Calculations on the (100) face of Hf2Ni2Ga (space group P4/mbm) (d_slab = 10.3 Å) with DFT (r2SCAN) yield a mean distance to the nearest neighbour of 2.539 Å, a distance between the film's outermost nuclei of 8.893 Å and a shortest distance between two atoms of 2.447 Å.
With DFT (r2SCAN), we obtain for the (100) face of WCo2Ni (space group I4/mmm) (d_slab = 7.2 Å) a mean distance to the nearest neighbour of 2.434 Å, a distance between the film's outermost nuclei of 5.394 Å and a shortest distance between two atoms of 2.411 Å.